rhombohedral InGeTe$_{3}$ (R$\bar{3}$, No. 148) by r²SCAN+rVV10 -> density 5.95 g/cm^3, ΔE vs. competing phases -26 meV/atom, atomization energy per atom 3.11 eV/atom
monoclinic Al$_{2}$CuSe$_{3}$Cl (Cm, No. 8) by r2SCAN meta-GGA -> density 3.845 g/cm^3, mean NN distance 2.320 angstrom, cell length a 12.77 angstrom, b-axis lattice constant 3.862 angstrom, lattice parameter c 6.897 angstrom, β angle of the conventional unit cell 98.15 degrees
ScAs3Se6 (C2/c) by r²SCAN+rVV10 -> density 4.85 g/cm^3, ΔE vs. competing phases 6 meV/atom, atomization energy per atom 3.55 eV/atom
tetragonal Nb$_{4}$HfBa$_{3}$O$_{15}$ (P4bm, No. 100) by r2SCAN meta-GGA -> density 6.14 g/cm^3, ΔE vs. competing phases 25 meV/atom, atomization energy per atom 6.73 eV/atom
CsIrPtSi2 (I-4m2) by r2SCAN meta-GGA -> density 7.83 g/cm^3, ΔE vs. competing phases 68 meV/atom, atomization energy per atom 5.13 eV/atom, electronic DOS g(E$_{F}$) 0.22 per eV per atom
kutnohorite CaMnC$_{2}$O$_{6}$ by r²SCAN+U -> density 3.17 g/cm^3, ΔE vs. competing phases -1 meV/atom [lab value: density 3.12 g/cm³ (kutnahorite, dolomite type, specific gravity)]
trigonal Si$_{35}$C$_{37}$ (P3m1, No. 156) by HSE06 hybrid DFT -> density 3.25 g/cm^3, ΔE vs. competing phases 46 meV/atom
tetragonal Al$_{5}$Rh$_{2}$Ta (I4/mmm, No. 139) by r2SCAN meta-GGA -> density 7.388 g/cm^3, mean NN distance 2.574 angstrom, cell length a 4.015 angstrom, lattice parameter c 14.55 angstrom, avg. NN distance at the Rh site (12 neighbors) 2.655 angstrom
Hf2ZrGeN4O2 (P4mm), 2 + 2 superlattice by HSE06 hybrid DFT -> density 6.240 g/cm^3, mean NN distance 1.955 angstrom, cell length a 3.892 angstrom, lattice parameter c 21.39 angstrom, average distance between Zr and its 5 nearest neighbours 2.094 angstrom, average distance between Ge and its 5 nearest neighbours 1.983 angstrom
a-Ta$_{20.1}$Ti$_{7.6}$La$_{2.7}$O$_{69.6}$ by r²SCAN+rVV10 (remark: a learned potential made the glass) -> density 6.827 g/cm^3, Young's modulus E 91.763 GPa, avg. CN of cations 5.841, mean bond length ⟨d⟩ 2.017 angstrom, formation energy -3.161 eV/atom
TaRh6Sb (P4/mmm) by r2SCAN meta-GGA -> density 12.91 g/cm^3, ΔE vs. competing phases -11 meV/atom, atomization energy per atom 5.87 eV/atom, electronic DOS g(E$_{F}$) 0.54 per eV per atom
orthorhombic ordered ZnS$_{0.5}$Se$_{0.25}$Te$_{0.25}$ (Ama2, No. 40) by HSE06 hybrid DFT -> density 4.828 g/cm^3, mean NN distance 2.403 angstrom, cell length a 8.034 angstrom, b-axis lattice constant 8.035 angstrom, lattice parameter c 11.34 angstrom
trigonal Sc$_{5}$KS$_{6}$ (P$\bar{3}$m1, No. 164) by r2SCAN meta-GGA -> density 3.27 g/cm^3, ΔE vs. competing phases 13 meV/atom, atomization energy per atom 5.31 eV/atom, electronic DOS g(E$_{F}$) 0.43 per eV per atom
monoclinic ZnBa$_{2}$F$_{7}$ (C2/c, No. 15) by r2SCAN meta-GGA -> density 5.00 g/cm^3
ZnInAlTe4 (P2/m) by r²SCAN+rVV10 -> density 5.45 g/cm^3, ΔE vs. competing phases 50 meV/atom, atomization energy per atom 3.05 eV/atom
cubic Ni$_{4}$Fe$_{3}$MgSb$_{4}$ (P$\bar{4}$3m, No. 215) by r2SCAN meta-GGA -> density 7.47 g/cm^3, ΔE vs. competing phases 72 meV/atom, atomization energy per atom 3.87 eV/atom, electronic DOS g(E$_{F}$) 0.41 per eV per atom
TmMnFe5Sn6 (Cmm2) by r2SCAN meta-GGA -> density 8.78 g/cm^3, ΔE vs. competing phases 40 meV/atom, electronic DOS g(E$_{F}$) 0.36 per eV per atom
rhombohedral Mn$_{5}$Ba$_{6}$O$_{15}$ (R32, No. 155) by r²SCAN+U -> density 5.90 g/cm^3, ΔE vs. competing phases 1 meV/atom
orthorhombic SnCuCo$_{2}$ (Amm2, No. 38) by DFT (PBEsol) -> density 9.810 g/cm^3, mean NN distance 2.513 angstrom, cell length a 4.185 angstrom, b-axis lattice constant 5.246 angstrom, lattice parameter c 9.256 angstrom, average distance between Co and its 12 nearest neighbours 2.611 angstrom
tetragonal MoTiY$_{2}$O$_{8}$ (I$\bar{4}$, No. 82) by HSE06 hybrid DFT -> density 5.152 g/cm^3, mean NN distance 1.891 angstrom, cell length a 5.128 angstrom, lattice parameter c 11.02 angstrom, avg. NN distance at the Ti site (4 neighbors) 1.836 angstrom
orthorhombic Ir$_{2}$CrO$_{7}$ (Immm, No. 71) by r²SCAN+rVV10 -> density 8.11 g/cm^3, ΔE vs. competing phases 107 meV/atom, atomization energy per atom 5.07 eV/atom, electronic DOS g(E$_{F}$) 0.26 per eV per atom
amorphous Hf70Ta30 oxide by r²SCAN+rVV10 (remark: a learned potential made the glass) -> density 8.83 g/cm^3
a-Zr$_{23}$Si$_{8.3}$Hf$_{2}$O$_{66.7}$ by r²SCAN+rVV10 (remark: a learned potential made the glass) -> density 5.06 g/cm^3
monoclinic IrCuO$_{2}$ (Cm, No. 8) by r2SCAN meta-GGA -> density 10.89 g/cm^3, ΔE vs. competing phases 69 meV/atom, atomization energy per atom 4.85 eV/atom, electronic DOS g(E$_{F}$) 0.47 per eV per atom
tetragonal Ni$_{2}$SrC$_{2}$ (P4/mbm, No. 127) by r2SCAN meta-GGA -> density 4.74 g/cm^3, ΔE vs. competing phases 194 meV/atom, atomization energy per atom 5.22 eV/atom, electronic DOS g(E$_{F}$) 0.25 per eV per atom
Tl4As2S5 (Cm) by r²SCAN+rVV10 -> density 6.31 g/cm^3, ΔE vs. competing phases 38 meV/atom, atomization energy per atom 3.13 eV/atom
amorphous Ge29As12Te59 by r²SCAN+rVV10 (remark: a learned potential made the glass) -> density 5.36 g/cm^3
orthorhombic Nb$_{2}$B$_{3}$ (Cmcm, No. 63) by r²SCAN+rVV10 -> density 7.22 g/cm^3, ΔE vs. competing phases -7 meV/atom, atomization energy per atom 7.33 eV/atom, electronic DOS g(E$_{F}$) 0.26 per eV per atom
orthorhombic CuSc$_{3}$ (Pnma, No. 62) by r2SCAN meta-GGA -> density 3.94 g/cm^3, ΔE vs. competing phases 20 meV/atom, atomization energy per atom 4.13 eV/atom, electronic DOS g(E$_{F}$) 0.38 per eV per atom
AgZn7Hf8F48 (P-1) by r2SCAN meta-GGA -> density 5.18 g/cm^3, ΔE vs. competing phases 19 meV/atom, atomization energy per atom 5.10 eV/atom
Nb26Au (Im-3m), no spin by r2SCAN meta-GGA -> density 8.95 g/cm^3, atomization energy per atom 6.34 eV/atom, electronic DOS g(E$_{F}$) 1.204 per eV per atom
a-GeSiTe (atomic ratio Ge:Si:Te = 13:27:60) by r²SCAN+rVV10 (remark: a learned potential made the glass) -> density 4.564 g/cm^3, Young's modulus E 19.758 GPa, ⟨CN⟩ 2.797, mean bond length ⟨d⟩ 2.573 angstrom, formation energy 0.034 eV/atom